Q: What does r2SCAN give for B2 ruthenium monosilicide?
A: The unit cell volume (2 atoms) is 24.80 Å³.

Q: What does r2SCAN+rVV10 give for Tl₄AlF₇ (C2/m)?
A: The cell volume is 434.9 Å³ and the number of formula units Z is 2.

Task: estimate the PBE result for antiperovskite Pr3InN (Pm-3m).
Answer: unit cell volume 132.1 Å³ and number of atoms in the cell 5

Task: estimate the r2SCAN result for Ta5W2Mo2B2 (Cmmm).
Answer: unit cell volume 323.4 Å³, number of atoms in the cell 22 and volume per atom 14.70 Å³

Q: What does SevenNet-l3i5 (machine-learned potential) give for VPd₆Cu₂ (C2/m)?
A: The unit cell volume is 259.7 Å³ and the number of atoms in the cell is 18.

Task: estimate the r2SCAN+rVV10 result for La3Au3As2PH3 (R3).
Answer: unit cell volume (hexagonal axes) 657.0 Å³ and number of formula units Z 3

Task: estimate the SevenNet-l3i5 (machine-learned potential) result for MnP-type PdGe (Pnma).
Answer: unit cell volume 133.7 Å³ and number of atoms in the cell 8

Task: estimate the r2SCAN result for ThCo₂Si₂ (I4/mmm).
Answer: volume of the unit cell (10 atoms) 156.3 Å³

Q: What does MACE-MPA-0 (machine-learned potential) give for Hf₄Mn₂Fe₃Co₃ (R3̄m)?
A: The unit cell volume (hexagonal axes, Z = 3) is 510.0 Å³.

Task: estimate the HSE06 result for La₂CoCuC (P4/mmm).
Answer: unit cell volume 101.2 Å³ and number of atoms in the cell 5

Q: What does r2SCAN give for Ba2Ca3Al3Ge4 (P-62m)?
A: The volume of the unit cell (12 atoms) is 330.7 Å³.

Task: estimate the PET-OMAD-S (machine-learned potential) result for MgSc₃C (Pm3̄m).
Answer: unit cell volume 94.15 Å³, number of formula units Z 1 and volume per atom 18.83 Å³

Task: estimate the r2SCAN result for barium hexafluorotitanate (BaTiF₆) (Fm3̄m).
Answer: unit cell volume 713.6 Å³ and number of atoms in the cell 32

Q: What does r2SCAN give for NaCu₂ZnS₃ (R3m)?
A: The unit cell volume (hexagonal axes, 21 atoms) is 375.9 Å³.

Q: What does HSE03 give for CrB-type tantalum monoboride?
A: The conventional cell volume is 89.61 Å³ and the number of formula units Z is 4.

Q: What does r2SCAN give for Zr₅Ge₃ (Pnma)?
A: The cell volume V (Z = 4) is 644.8 Å³.

Task: estimate the r2SCAN result for YPdZn₄ (F4̄3m).
Answer: unit-cell volume 387.6 Å³, number of atoms in the cell 24 and volume per atom 16.15 Å³

Task: estimate the LDA result for HfCl₂IBr (Pc).
Answer: unit cell volume 291.5 Å³ and number of formula units Z 2

Task: estimate the PBE result for lanthanum disilicide (LaSi₂) (P6/mmm).
Answer: volume of the unit cell (3 atoms) 65.01 Å³

Q: What does r2SCAN give for YPd4AuAl2 (I4/mmm)?
A: The conventional cell volume (Z = 2) is 257.0 Å³.

Task: estimate the PW91 result for ScGaP₂ (P3m1).
Answer: unit cell volume 189.5 Å³, number of atoms in the cell 8 and volume per atom 23.68 Å³

Q: What does r2SCAN+rVV10 give for Ag4NiTe4 (R-3)?
A: The unit cell volume (hexagonal axes) is 1223 Å³, the number of atoms in the cell is 54 and the volume per atom is 22.64 Å³.

Task: estimate the HSE06 result for rock-salt potassium fluoride.
Answer: volume of the unit cell 154.7 Å³ and number of formula units Z 4

Task: estimate the PBEsol result for GaAl₂InAs₂PSb (Pm).
Answer: unit cell volume (8 atoms) 199.3 Å³ and volume per atom 24.92 Å³